DFT results

Formula & Symmetry & Case & Theory & Remark & Result \\
\hline
In$_{2}$HgCu$_{2}$SeS$_{4}$ & Cm, no. 8 & - & DFT-LDA & doubtful: it includes the strain energy of another functional's geometry & E$_{f}$ -0.48 eV/atom \\
β-CoSO$_{4}$ & - & temp. 600 K & r²SCAN+U & - & median free path ℓ of the phonons that carry heat 5.0 nm; median group velocity of heat-carrying phonons 3.1 km/s; median phonon lifetime (heat-carrying modes) 1.7 ps \\
ordered Cs$_{0.5}$K$_{1.5}$CdPb & Pm, no. 6 & - & r2SCAN meta-GGA & - & calculated minimum direct band gap 0.47 eV; calculated band gap with SOC 0.20 eV \\
Pd(110) on ZnSnP$_{2}$(110) & - & - & r²SCAN+rVV10 & - & shortest nearest-neighbour distance across the interface 2.20 Å; dipole potential step across the interface -0.289 eV \\